Computed values

| crystal | space group | method | remark | result |
|---|---|---|---|---|
| rhombohedral Al₆Si₅ | R3̄c | PET-OMAD-S (machine-learned potential) | - | cell volume (hexagonal axes) 1251 Å³; number of atoms in the cell 66; volume per atom 18.96 Å³ |
| tetragonal Ta₃Se | P4/ncc | r2SCAN+rVV10 | - | unit cell volume (Z = 20) 1540 Å³ |
| tetragonal ZnFe₄N₅ | I4̄ | r²SCAN | - | unit-cell volume 218.0 Å³; number of formula units Z 2; volume per atom 10.90 Å³ |
| hexagonal triiron silicide | P6₃/mmc | rVV10 | - | volume of the conventional unit cell (8 atoms) 89.85 Å³ |
| PdBi2 | I4/mmm | r2SCAN+rVV10 | - | volume of the unit cell 147.7 Å³; number of atoms in the cell 6; volume per atom 24.61 Å³ |
| tetragonal MgZr₂Rh | P4mm | r²SCAN | - | unit cell volume (4 atoms) 78.69 Å³ |
| La2CdPtO6 | R-3 | GGA-PBEsol | - | cell volume (hexagonal axes) 406.4 Å³; number of atoms in the cell 30 |
| CO2 | P42/mnm | GGA-PBEsol | - | volume of the conventional unit cell (Z = 2) 53.86 Å³; volume per atom 8.976 Å³ |
| rhombohedral SrCaNCl | R3m | GGA-PBEsol | - | volume of the conventional unit cell (hexagonal axes, Z = 3) 245.4 Å³ |
| orthorhombic Co₁₀SiGe | Imm2 | HISS | doubtful: the cell isn't fully relaxed | unit cell volume 298.7 Å³; number of formula units Z 2 |
| tetragonal Mn₂ZnAl | P4/mmm | GGA-PBEsol | - | cell volume V (4 atoms) 51.04 Å³ |
| monoclinic Sr₂SnWO₆ | P2₁/c | r²SCAN | - | unit cell volume (Z = 2) 292.2 Å³ |
| C12H4N4S3 | Pna21 | rVV10 | doubtful: the cell isn't fully relaxed | cell volume (Z = 4) 1120 Å³ |
| orthorhombic Sc₂Pd₅Al | Pbam | r²SCAN | - | cell volume V (Z = 2) 252.3 Å³ |
| Ag3Au12Sb | P4/mmm | r²SCAN | - | unit cell volume 287.2 Å³; number of formula units Z 1 |
| tetragonal HfZr₂Ru₅Si₂ | P4/mbm | r²SCAN | - | cell volume V 314.0 Å³; number of formula units Z 2 |
| tetragonal TiVO₄ | P4̄2₁m | GGA-PBEsol | - | volume of the conventional unit cell 120.1 Å³; number of atoms in the cell 12 |
| monoclinic CsY₅S₈ | C2/m | PET-OMat-S (machine-learned potential) | - | unit cell volume 777.8 Å³; number of atoms in the cell 28 |
| cubic zirconium nitride | - | revPBE | - | unit cell volume (Z = 4) 97.87 Å³ |
| Sn3TeSe5 | P3m1 | LDA | - | cell volume V (Z = 1) 231.5 Å³; volume per atom 25.72 Å³ |
| rhombohedral Ag₃RuO₃F₃ | R3 | r²SCAN | - | unit cell volume (hexagonal axes, 30 atoms) 400.2 Å³ |
| orthorhombic V₅Ni | Cmmm | GGA-PBEsol | - | cell volume V (12 atoms) 149.3 Å³ |
| rhombohedral MnZn₇ | R3̄m | GGA-PBEsol | - | unit cell volume (hexagonal axes, 24 atoms) 324.1 Å³ |
| orthorhombic ordered Ba₀.₂₅Ca₀.₇₅S | Cmmm | PET-MAD-S 1.6 (machine-learned potential) | - | cell volume (16 atoms) 411.4 Å³; volume per atom 25.71 Å³ |